DFT results

According to r2SCAN+rVV10, Rh2Si2Se (P2_1, #4) has an average volume per atom of 18 Å^3/atom. According to r2SCAN, TaNi5Cu2 (I4/mmm, #139) has a ρ × λ (worst axis) of 19.5 ×10⁻¹⁶ Ω m². At the rev-vdW-DF2 level, CsKNaSb (P-3m1, #164) (-4.5% uniaxial strain along [11-20]) shows a calculated minimum vertical band gap of 0.294 eV. According to r2SCAN shifted to the HSE06 gap, CuNbF6 (Fm-3m, #225) has an α_direct at λ = 589 nm of 0.59 per μm. At the r2SCAN level, K2PtO2 (Cmc21) shows a ΔE_hull of 0.0 meV per atom, an E_coh per atom of 3.82 eV/atom, a volumetric mass density of 6.05 g/cm³ and a SOC-corrected formation energy of -1.204 eV/atom. At the Boltzmann equation in r2SCAN+rVV10 level, Mg2CdTe3 (Cc, #9) shows a r2SCAN+rVV10 anisotropy ratio (max/min) of the lattice thermal conductivity at 300 K of 1.21, a lowest directional κL at 300 K (r2SCAN+vdW) of 4.12 W/(m·K), an average frequency-normalised phonon broadening at 300 K from r2SCAN including dispersion interactions of 1.2 % and a κl,avg (300 K, phonon BTE, r2SCAN) of 4.47 W/(m·K). According to SCAN+rVV10, TaSn2Se4Te2 (P3m1, #156) has an average volume per atom of 27 Å^3/atom. At the r2SCAN with HSE06 band edges level, an interstitial Li atom in anatase titanium dioxide shows a (+/0) CTL below the CBM of 0.00 eV.